orthorhombic Zr₂IrPt in Amm2; r2SCAN; plasma frequency: 4.49 eV; rms Fermi velocity: 4.43 ×10⁵ m/s; resistivity times mean free path: 11.7 ×10⁻¹⁶ Ω m²; lowest plasma frequency: 3.78 eV; highest plasma frequency: 4.90 eV; resistivity times mean free path along best axis: 9.87 ×10⁻¹⁶ Ω m²
orthorhombic FeInUS₃ in Cmcm; r2SCAN; plasma frequency: 1.80 eV; rms Fermi velocity: 2.60 ×10⁵ m/s; resistivity times mean free path: 43.2 ×10⁻¹⁶ Ω m²; lowest plasma frequency: 0.46 eV; highest plasma frequency: 2.64 eV; resistivity times mean free path along best axis: 20.5 ×10⁻¹⁶ Ω m²